DFT results

Compound, Symmetry, Functional, Result
manganese vanadium oxide (MnVO4), Cmcm, r2SCAN+U, electron density of states mass 4.6 m_e; effective density of conduction states at 300 K 2.5e+20 per cm³; distance to the next conduction band of its spin 0.71 eV; hole mass 1.8 m_e; hole density of states mass 2.2 m_e; effective density of valence states at 300 K 8.4e+19 per cm³
π-YBO3, -, r2SCAN, electron density of states mass 2.5 m_e; effective density of conduction states at 300 K 1e+20 per cm³; distance to the next conduction band 0.10 eV; hole mass 3.6 m_e; hole density of states mass 9.5 m_e; effective density of valence states at 300 K 7.4e+20 per cm³
KWO8P2, P21/c, r2SCAN+U, electron density of states mass 4.7 m_e; effective density of conduction states at 300 K 2.5e+20 per cm³; distance to the next conduction band of its spin 0.00 eV; distance to the conduction bottom of the other spin 0.45 eV; hole mass 6.2 m_e; hole density of states mass 7.7 m_e
sodium cadmium aluminum oxide (NaCd2AlO4), I-42m, r2SCAN, electron density of states mass 0.29 m_e; effective density of conduction states at 300 K 4e+18 per cm³; distance to the next conduction band 4.94 eV; hole mass 1.8 m_e; hole density of states mass 2.9 m_e; effective density of valence states at 300 K 1.3e+20 per cm³
Li4PuO5, I4/m, r2SCAN, electron density of states mass 9.9 m_e; effective density of conduction states at 300 K 7.8e+20 per cm³; distance to the next conduction band of its spin 0.13 eV; hole mass 29 m_e; hole density of states mass 18 m_e; effective density of valence states at 300 K 1.9e+21 per cm³
rubidium titanium oxide (Rb2Ti2O5), C2/m, r2SCAN, electron density of states mass 5.6 m_e; effective density of conduction states at 300 K 3.4e+20 per cm³; distance to the next conduction band 1.01 eV; hole mass 7.3 m_e; hole density of states mass 16 m_e; effective density of valence states at 300 K 1.6e+21 per cm³
AgSb2F12, P-1, r2SCAN+rVV10, electron density of states mass 26 m_e; effective density of conduction states at 300 K 3.4e+21 per cm³; distance to the next conduction band of its spin 3.24 eV; hole mass 26 m_e; hole mass within layers 18 m_e; hole density of states mass 15 m_e
CuLi3B3O7, P-1, r2SCAN, electron density of states mass 27 m_e; effective density of conduction states at 300 K 3.5e+21 per cm³; distance to the next conduction band of its spin 0.00 eV; hole mass 31 m_e; hole density of states mass 16 m_e; effective density of valence states at 300 K 1.5e+21 per cm³
sodium calcium neptunium bromide (NaCaNpBr6), P-31c, r2SCAN+rVV10, electron density of states mass 29 m_e; effective density of conduction states at 300 K 3.9e+21 per cm³; distance to the next conduction band of its spin 0.00 eV; distance to the conduction bottom of the other spin 0.84 eV; hole mass 37 m_e; hole density of states mass 12 m_e
Sr3Y2O6, I4/mmm, r2SCAN, electron density of states mass 0.42 m_e; effective density of conduction states at 300 K 6.8e+18 per cm³; distance to the next conduction band 1.17 eV; hole mass 1.5 m_e; hole density of states mass 2.6 m_e; effective density of valence states at 300 K 1e+20 per cm³
C4H16N10O6Se, P-1, r2SCAN+rVV10, electron density of states mass 1.5 m_e; effective density of conduction states at 300 K 4.6e+19 per cm³; distance to the next conduction band 0.02 eV; hole mass 4.1 m_e; hole density of states mass 3.8 m_e; effective density of valence states at 300 K 1.9e+20 per cm³
SnZn2SiAs4, I-4, r2SCAN, electron density of states mass 0.074 m_e; effective density of conduction states at 300 K 5.1e+17 per cm³; distance to the next conduction band 0.57 eV; hole mass 0.40 m_e; hole density of states mass 1.0 m_e; effective density of valence states at 300 K 2.7e+19 per cm³
CsKSnO3, Cmcm, r2SCAN, electron density of states mass 0.43 m_e; effective density of conduction states at 300 K 7.2e+18 per cm³; distance to the next conduction band 2.49 eV; hole mass 2.4 m_e; hole density of states mass 7.3 m_e; effective density of valence states at 300 K 4.9e+20 per cm³
SrAu2F8, Pnnm, r2SCAN, electron density of states mass 12 m_e; effective density of conduction states at 300 K 1e+21 per cm³; distance to the next conduction band 0.00 eV; hole mass 13 m_e; hole density of states mass 18 m_e; effective density of valence states at 300 K 1.9e+21 per cm³
YGdO2Te, I4mm, r2SCAN, electron density of states mass 3.7 m_e; effective density of conduction states at 300 K 1.8e+20 per cm³; distance to the next conduction band of its spin 0.62 eV; hole mass 0.57 m_e; hole density of states mass 3.2 m_e; effective density of valence states at 300 K 1.4e+20 per cm³
KGeClF2, P21/m, r2SCAN, electron density of states mass 3.7 m_e; effective density of conduction states at 300 K 1.8e+20 per cm³; distance to the next conduction band 0.27 eV; hole mass 1.5 m_e; hole density of states mass 3.7 m_e; effective density of valence states at 300 K 1.8e+20 per cm³
Mg2TaPd3Sb3, Cc, r2SCAN, electron density of states mass 2.4 m_e; effective density of conduction states at 300 K 9.2e+19 per cm³; distance to the next conduction band 0.03 eV; hole mass 0.61 m_e; hole density of states mass 0.66 m_e; effective density of valence states at 300 K 1.3e+19 per cm³
CdSr2TeO6, P21/c, r2SCAN, electron density of states mass 0.42 m_e; effective density of conduction states at 300 K 6.7e+18 per cm³; distance to the next conduction band 2.30 eV; hole mass 4.0 m_e; hole density of states mass 5.8 m_e; effective density of valence states at 300 K 3.5e+20 per cm³
barium bismuth ruthenium oxide (BaBiRuO6), P312, r2SCAN, electron density of states mass 5.6 m_e; effective density of conduction states at 300 K 3.3e+20 per cm³; distance to the next conduction band of its spin 0.26 eV; hole mass 24 m_e; hole density of states mass 18 m_e; effective density of valence states at 300 K 1.9e+21 per cm³
URuH6, R-3m, r2SCAN, electron density of states mass 5.9 m_e; effective density of conduction states at 300 K 3.6e+20 per cm³; distance to the next conduction band of its spin 0.16 eV; distance to the conduction bottom of the other spin 1.07 eV; hole mass 3.6 m_e; hole density of states mass 5.3 m_e
thallium gallium aluminum chloride (TlGaAl2Cl8), P-3m1, r2SCAN+rVV10, electron density of states mass 1.7 m_e; effective density of conduction states at 300 K 5.8e+19 per cm³; distance to the next conduction band 0.25 eV; hole mass 2.9 m_e; hole density of states mass 5.4 m_e; effective density of valence states at 300 K 3.1e+20 per cm³
C12H22ClNO4, P21, r2SCAN+rVV10, electron density of states mass 15 m_e; effective density of conduction states at 300 K 1.5e+21 per cm³; distance to the next conduction band 0.00 eV; hole mass 18 m_e; hole density of states mass 11 m_e; effective density of valence states at 300 K 8.8e+20 per cm³
C12H24HgI2O6, C2/m, r2SCAN+rVV10, electron density of states mass 2.2 m_e; effective density of conduction states at 300 K 8.4e+19 per cm³; distance to the next conduction band 2.29 eV; hole mass 7.7 m_e; hole density of states mass 13 m_e; effective density of valence states at 300 K 1.1e+21 per cm³
rubidium calcium cadmium antimonide (Rb2CaCdSb2), Ibam, r2SCAN+rVV10, electron density of states mass 1.5 m_e; effective density of conduction states at 300 K 4.8e+19 per cm³; distance to the next conduction band 0.10 eV; hole mass 1.7 m_e; hole density of states mass 3.5 m_e; effective density of valence states at 300 K 1.6e+20 per cm³
C22H34N2Ni2O20, P-1, r2SCAN+rVV10, electron density of states mass 6.4 m_e; effective density of conduction states at 300 K 4e+20 per cm³; distance to the next conduction band of its spin 0.01 eV; distance to the conduction bottom of the other spin 0.00 eV; hole density of states mass 17 m_e; effective density of valence states at 300 K 1.8e+21 per cm³
strontium lanthanum protactinium nitride (Sr2LaPaN4), P2/m, r2SCAN, electron density of states mass 0.67 m_e; effective density of conduction states at 300 K 1.4e+19 per cm³; distance to the next conduction band 0.39 eV; hole mass 1.0 m_e; hole density of states mass 1.6 m_e; effective density of valence states at 300 K 5.1e+19 per cm³
PdLiH2F8, P-1, r2SCAN+rVV10, electron density of states mass 6.3 m_e; effective density of conduction states at 300 K 4e+20 per cm³; distance to the next conduction band of its spin 2.38 eV; distance to the conduction bottom of the other spin 2.23 eV; hole mass 8.2 m_e; hole density of states mass 10 m_e
cesium magnesium bromide (Cs6MgBr8), Fm-3m, r2SCAN+rVV10, electron density of states mass 0.48 m_e; effective density of conduction states at 300 K 8.5e+18 per cm³; distance to the next conduction band 1.16 eV; hole mass 2.8 m_e; hole density of states mass 9.4 m_e; effective density of valence states at 300 K 7.3e+20 per cm³
rubidium calcium rhodium oxide (Rb3Ca2RhO6), C2/m, r2SCAN, electron density of states mass 3.9 m_e; effective density of conduction states at 300 K 2e+20 per cm³; distance to the next conduction band of its spin 0.04 eV; distance to the conduction bottom of the other spin 1.87 eV; hole mass 8.3 m_e; hole density of states mass 9.0 m_e
Rb5SmO4, Pmmn, r2SCAN+rVV10, electron density of states mass 0.46 m_e; effective density of conduction states at 300 K 7.9e+18 per cm³; distance to the next conduction band 1.49 eV; hole mass 3.8 m_e; hole density of states mass 3.7 m_e; effective density of valence states at 300 K 1.8e+20 per cm³
radium scandium oxide (Ra2Sc2O5), Pbam, r2SCAN, electron density of states mass 1.2 m_e; effective density of conduction states at 300 K 3.4e+19 per cm³; distance to the next conduction band 0.02 eV; hole mass 4.2 m_e; hole density of states mass 6.0 m_e; effective density of valence states at 300 K 3.7e+20 per cm³
Sr4Nb3O14P, P1, r2SCAN, electron density of states mass 5.1 m_e; effective density of conduction states at 300 K 2.9e+20 per cm³; distance to the next conduction band 0.33 eV; hole mass 2.6 m_e; hole density of states mass 6.5 m_e; effective density of valence states at 300 K 4.1e+20 per cm³